Computed values

Within SCAN, the Hf-Pd-Au-Al compound HfPdAuAl (No. 216) is found to have a near-Fermi-level density of states (DOS, window half-width ≈ 0.2 eV) of 0.413 states/eV per atom and a Fermi velocity averaged over the Fermi surface of 6.518 10⁵ m/s.

Sc4IrCu3 (P4/mmm) was studied in r2SCAN+rVV10, where its near-Fermi-level density of states (DOS, window half-width ≈ 0.2 eV) equals 0.649 states/eV per atom.

Within BLYP, the Pd-Au-Cu-In compound PdAuCuIn (No. 47) is found to have a near-Fermi-level density of states (DOS, window half-width ≈ 0.2 eV) of 0.415 states/eV per atom and a Fermi velocity averaged over the Fermi surface of 7.313 10⁵ m/s.

Within DFT (PBEsol), In4GaP4Bi (R3m) (-3% biaxial strain in the (0001) plane, other dimensions held) is found to have a near-Fermi-level density of states (DOS, window half-width ≈ 0.2 eV) of 0.181 states/eV per atom, an energy difference ΔE with respect to the unstrained lattice of 20.90 meV atom⁻¹ and an average in-plane normal stress (+ tensile, − compressive) of -4.452 GPa.

the strontium nickel oxide SrNi3O4 (No. 123) was studied in DFT (r2SCAN), where its near-Fermi-level density of states (DOS, window half-width ≈ 0.2 eV) equals 0.443 states/eV per atom and its highest spin magnetic moment among all atomic sites equals 0.967 μ_B.

Within GAM, the niobium zirconium titanium nitride NbZr2TiN4 (No. 25) is found to have a near-Fermi-level density of states (DOS, window half-width ≈ 0.2 eV) of 0.413 states/eV per atom.

Within hybrid DFT (HSE06), ZrMoSe3Te (No. 156) is found to have a near-Fermi-level density of states (DOS, window half-width ≈ 0.2 eV) of 0.172 states/eV per atom.

Within HISS, the Sc-Ir-Co compound Sc2IrCo (No. 225) is found to have a near-Fermi-level density of states (DOS, window half-width ≈ 0.2 eV) of 0.299 states/eV per atom, a spin polarisation of the electronic states near the Fermi level of -15.15 % and a highest spin magnetic moment among all atomic sites of 1.591 μ_B.

the Rh-Cu-Al compound RhCu2Al2 (No. 156) was studied in AM05, where its near-Fermi-level density of states (DOS, window half-width ≈ 0.2 eV) equals 0.424 states/eV per atom.

Within hybrid DFT (HSE06), the (11-20) surface plane of Y-Au-Zn compound Y3AuZn2 (No. 164) (film thickness 7.5 Å) is found to have a near-Fermi-level density of states (DOS, window half-width ≈ 0.2 eV) of 0.799 states/eV per atom.

the Ta-Cu compound Ta9Cu (No. 65) (P = 1.5 GPa) was studied in r2SCAN-L, where its near-Fermi-level density of states (DOS, window half-width ≈ 0.2 eV) equals 1.248 states/eV per atom.

Zr4InN2S (No. 187) (using the Zr4InC2S cell parameters) was studied in mBEEF, where its near-Fermi-level density of states (DOS, window half-width ≈ 0.2 eV) equals 0.417 states/eV per atom.

the zirconium selenide ZrSe (No. 189) was studied in SCAN, where its near-Fermi-level density of states (DOS, window half-width ≈ 0.2 eV) equals 0.308 states/eV per atom.

Within DFT (r2SCAN), the zirconium palladium selenide Zr6PdSe2 (No. 189) is found to have a near-Fermi-level density of states (DOS, window half-width ≈ 0.2 eV) of 0.516 states/eV per atom, a shear modulus (VRH average) of 60.88 GPa, a Hill-averaged Young's modulus of 157.4 GPa, an elastic modulus C11 of 205.5 GPa, an elastic modulus C12 of 85.36 GPa and an elastic modulus C13 of 91.30 GPa.

Within hybrid DFT (HSE06), the manganese molybdenum phosphide MnMoP2 (No. 194) is found to have a near-Fermi-level density of states (DOS, window half-width ≈ 0.2 eV) of 0.129 states/eV per atom, a spin polarisation of the electronic states near the Fermi level of -3.39 % and a highest spin magnetic moment among all atomic sites of 4.390 μ_B.

Within AM05, Ti2TaSi2 (P4/mbm) is found to have a near-Fermi-level density of states (DOS, window half-width ≈ 0.2 eV) of 0.431 states/eV per atom.